Computed values

* glassy Ge₄₈Sb₁₄Te₃₈: r²SCAN with HSE06's shift (remark: a learned potential made the glass; this method failed a lab check: Tauc gap, between like materials) calculated E_Tauc 0.268 eV
* amorphous Si79Al11Ba10 oxide: r²SCAN with HSE06's shift (remark: a learned potential made the glass) calculated E_Tauc 6.866 eV, n(633 nm) 1.513